Simulation summary

r2SCAN run on SrAg4In8 (space group I4/mmm) finished: bare Drude plasma energy = 5.26 eV, lowest plasmon energy = 10.80 eV, quasi-static Q_LSPR (−ε_1/ε_2) at 633 nm = 0.95, solar absorptivity of the opaque material = 22 %, visible transmittance T_vis at a film thickness of 10 nm = 16 %, hyperbolic spectral bandwidth Δ(ħω) = 0.00 eV